Computed values

r2SCAN+rVV10 gives K4Ba2As2O in I4/mmm a net magnetic moment per formula unit of 0.00 μB. r2SCAN gives CsThAu4 in R-3m a total spin moment of 0.00 μB/formula unit. r2SCAN predicts that Y8MnFe4Sc2GaO24 in Cc has a net magnetic moment per formula unit of 0.00 μB. r2SCAN gives Be2VN3 in Cmc21 a total spin moment of 0.00 μB per formula unit. HSE06 gives PbFCl-type CaHCl in P4/nmm a total spin moment per formula unit of 0.00 μB. PBE predicts that Ta3Nb3InSn in R3 has a magnetic moment per formula unit of 0.00 μB. PBEsol+SOC predicts that CoPt2NiAl4 in Pmmm, orthorhombic (remark: another spin order may be lower) has a total magnetic moment of 0.72 μB per formula unit. r2SCAN predicts that Na2Mg2Hf4AgCdB10 in P3m1, trigonal has a net moment of 0.00 μB per formula unit.